CaYRh2Ga in Imm2 / r2SCAN meta-GGA / principal EFG component Vzz at the Ca site: -2.58 ×10²¹ V/m² / Ca quadrupolar asymmetry parameter ηQ: 0.22 / unsigned quadrupole coupling constant (QCC) of Ca: 2.54 MHz / highest Ca NQR frequency: 0.542 MHz / principal EFG component Vzz at the Y site: -5.94 ×10²¹ V/m² / Y quadrupolar asymmetry parameter ηQ: 0.80
NH4SbF6 in C2/c / r2SCAN+rVV10 / principal EFG component Vzz at the N site: -0.173 ×10²¹ V/m² / N quadrupolar asymmetry parameter ηQ: 0.27 / unsigned quadrupole coupling constant (QCC) of N: 0.086 MHz / highest N NQR frequency: 0.070 MHz / principal EFG component Vzz at the Sb site: -2.49 ×10²¹ V/m² / Sb quadrupolar asymmetry parameter ηQ: 0.70
La3AgIn2 in P-3m1 / r2SCAN meta-GGA / principal EFG component Vzz at the Ag site: -0.29 ×10²¹ V/m² / Ag quadrupolar asymmetry parameter ηQ: 0.00
Cs3Re2NCl10 in I4/mmm / r2SCAN+rVV10 / principal EFG component Vzz at the Re site: -20.4 ×10²¹ V/m² / Re quadrupolar asymmetry parameter ηQ: 0.00 / unsigned quadrupole coupling constant (QCC) of Re: 955 MHz / highest Re NQR frequency: 286 MHz / principal EFG component Vzz at the N site: -5.30 ×10²¹ V/m² / N quadrupolar asymmetry parameter ηQ: 0.00
Co3Ni2 in R-3m / r2SCAN meta-GGA / principal EFG component Vzz at the Ni site: 0.00 ×10²¹ V/m²
Ti3MoC3 in Cmcm / r2SCAN meta-GGA / principal EFG component Vzz at the Mo site: 9.18 ×10²¹ V/m² / Mo quadrupolar asymmetry parameter ηQ: 0.97 / unsigned quadrupole coupling constant (QCC) of Mo: 4.88 MHz / highest Mo NQR frequency: 1.30 MHz
C2H6CdCl2N10 in P21/c / r2SCAN+rVV10 / principal EFG component Vzz at the Cd site: -3.59 ×10²¹ V/m² / Cd quadrupolar asymmetry parameter ηQ: 0.30 / principal EFG component Vzz at the C site: -1.53 ×10²¹ V/m² / C quadrupolar asymmetry parameter ηQ: 0.88 / principal EFG component Vzz at the Cl site: -5.50 ×10²¹ V/m² / Cl quadrupolar asymmetry parameter ηQ: 0.18
BaCu4As2 in R-3m / r2SCAN meta-GGA / principal EFG component Vzz at the Ba site: -9.44 ×10²¹ V/m² / Ba quadrupolar asymmetry parameter ηQ: 0.00 / unsigned quadrupole coupling constant (QCC) of Ba: 53.9 MHz / highest Ba NQR frequency: 26.9 MHz / principal EFG component Vzz at the As site: -1.24 ×10²¹ V/m² / As quadrupolar asymmetry parameter ηQ: 0.00
CaMnTi(PO4)3 in Cc / r2SCAN+U / principal EFG component Vzz at the Ca site: -5.17 ×10²¹ V/m² / Ca quadrupolar asymmetry parameter ηQ: 0.14 / unsigned quadrupole coupling constant (QCC) of Ca: 5.10 MHz / highest Ca NQR frequency: 1.09 MHz / principal EFG component Vzz at the Mn site: 6.57 ×10²¹ V/m² / Mn quadrupolar asymmetry parameter ηQ: 0.97
Ga2TeS2 in I41md / r2SCAN+rVV10 / principal EFG component Vzz at the S site: -5.57 ×10²¹ V/m² / S quadrupolar asymmetry parameter ηQ: 0.12 / unsigned quadrupole coupling constant (QCC) of S: 9.35 MHz / highest S NQR frequency: 4.68 MHz
Pt5B2 in C2/c / r2SCAN meta-GGA / principal EFG component Vzz at the B site: 0.44 ×10²¹ V/m² / B quadrupolar asymmetry parameter ηQ: 0.25 / unsigned quadrupole coupling constant (QCC) of B: 0.434 MHz / highest B NQR frequency: 0.219 MHz
C20H30F6FeP in C2/m / r2SCAN+rVV10 / principal EFG component Vzz at the Fe site: -3.50 ×10²¹ V/m² / Fe quadrupolar asymmetry parameter ηQ: 0.62 / principal EFG component Vzz at the P site: -0.46 ×10²¹ V/m² / P quadrupolar asymmetry parameter ηQ: 0.32
Ba2Au4InBi3 in P-4m2 / r2SCAN+rVV10 / principal EFG component Vzz at the Ba site: -2.06 ×10²¹ V/m² / Ba quadrupolar asymmetry parameter ηQ: 0.35 / unsigned quadrupole coupling constant (QCC) of Ba: 11.7 MHz / highest Ba NQR frequency: 5.99 MHz / principal EFG component Vzz at the In site: -7.59 ×10²¹ V/m² / In quadrupolar asymmetry parameter ηQ: 0.00
ScRuIrGa in Pmmm / r2SCAN meta-GGA / principal EFG component Vzz at the Sc site: -0.43 ×10²¹ V/m² / Sc quadrupolar asymmetry parameter ηQ: 0.95 / unsigned quadrupole coupling constant (QCC) of Sc: 2.28 MHz / highest Sc NQR frequency: 0.441 MHz / principal EFG component Vzz at the Ru site: 4.14 ×10²¹ V/m² / Ru quadrupolar asymmetry parameter ηQ: 0.85
La2ZrIr4Ge3 in P-4m2 / r2SCAN meta-GGA / principal EFG component Vzz at the La site: 6.58 ×10²¹ V/m² / La quadrupolar asymmetry parameter ηQ: 0.49 / unsigned quadrupole coupling constant (QCC) of La: 32.8 MHz / highest La NQR frequency: 6.85 MHz / principal EFG component Vzz at the Zr site: 4.61 ×10²¹ V/m² / Zr quadrupolar asymmetry parameter ηQ: 0.00
La5Sb2As2 in Cmce / r2SCAN+rVV10 / principal EFG component Vzz at the Sb site: -7.53 ×10²¹ V/m² / Sb quadrupolar asymmetry parameter ηQ: 0.85 / unsigned quadrupole coupling constant (QCC) of Sb: 98.9 MHz / highest Sb NQR frequency: 26.8 MHz / principal EFG component Vzz at the As site: -1.30 ×10²¹ V/m² / As quadrupolar asymmetry parameter ηQ: 0.00
Zr2At3Br3 in P-62m / r2SCAN+rVV10 / principal EFG component Vzz at the Br site: -9.52 ×10²¹ V/m² / Br quadrupolar asymmetry parameter ηQ: 0.75 / unsigned quadrupole coupling constant (QCC) of Br: 71.1 MHz / highest Br NQR frequency: 38.7 MHz
C8H19ClGaN in P-1 / r2SCAN+rVV10 / principal EFG component Vzz at the N site: -5.30 ×10²¹ V/m² / N quadrupolar asymmetry parameter ηQ: 0.86 / unsigned quadrupole coupling constant (QCC) of N: 2.62 MHz / highest N NQR frequency: 2.53 MHz / principal EFG component Vzz at the Ga site: -14.3 ×10²¹ V/m² / Ga quadrupolar asymmetry parameter ηQ: 0.21
Ag2UBr6 in R-3 / r2SCAN+U / principal EFG component Vzz at the Ag site: 1.15 ×10²¹ V/m² / Ag quadrupolar asymmetry parameter ηQ: 0.00 / principal EFG component Vzz at the Br site: 10.8 ×10²¹ V/m² / Br quadrupolar asymmetry parameter ηQ: 0.64 / unsigned quadrupole coupling constant (QCC) of Br: 80.3 MHz / highest Br NQR frequency: 42.9 MHz
Li4CrSbO6 in C2 / r2SCAN+U / principal EFG component Vzz at the Cr site: 0.56 ×10²¹ V/m² / Cr quadrupolar asymmetry parameter ηQ: 0.11 / unsigned quadrupole coupling constant (QCC) of Cr: 2.03 MHz / highest Cr NQR frequency: 1.01 MHz / principal EFG component Vzz at the Sb site: 2.52 ×10²¹ V/m² / Sb quadrupolar asymmetry parameter ηQ: 0.88
BaSr3Ag4 in Pm / r2SCAN meta-GGA / principal EFG component Vzz at the Ba site: -5.37 ×10²¹ V/m² / Ba quadrupolar asymmetry parameter ηQ: 0.78 / unsigned quadrupole coupling constant (QCC) of Ba: 30.7 MHz / highest Ba NQR frequency: 16.8 MHz
HgCrPoO6 in C2/c / r2SCAN meta-GGA / principal EFG component Vzz at the Cr site: -1.24 ×10²¹ V/m² / unsigned quadrupole coupling constant (QCC) of Cr: 4.51 MHz / highest Cr NQR frequency: 2.26 MHz / principal EFG component Vzz at the Po site: 30.2 ×10²¹ V/m²
BaLaCuTe2S in Cmcm / r2SCAN+rVV10 / principal EFG component Vzz at the Ba site: 0.68 ×10²¹ V/m² / Ba quadrupolar asymmetry parameter ηQ: 0.65 / unsigned quadrupole coupling constant (QCC) of Ba: 3.89 MHz / highest Ba NQR frequency: 2.08 MHz / principal EFG component Vzz at the La site: -5.40 ×10²¹ V/m² / La quadrupolar asymmetry parameter ηQ: 0.02
NaLuZn2F8 in I422 / r2SCAN meta-GGA / principal EFG component Vzz at the Na site: 0.35 ×10²¹ V/m² / Na quadrupolar asymmetry parameter ηQ: 0.00 / unsigned quadrupole coupling constant (QCC) of Na: 0.883 MHz / highest Na NQR frequency: 0.442 MHz / principal EFG component Vzz at the Lu site: 3.51 ×10²¹ V/m² / Lu quadrupolar asymmetry parameter ηQ: 0.00